DFT results

According to DFT-r2SCAN, B2NP (Pmc21) (+3.6% biaxial strain in the (001) plane) has an a-axis length of 2.989 angstrom, a cell length b of 5.212 angstrom, a cell length c of 4.763 angstrom, a D_calc of 2.981 g/cc, a mean nearest-neighbour distance of 1.737 angstrom and a shortest P–neighbor distance in the first coordination shell of 1.933 angstrom.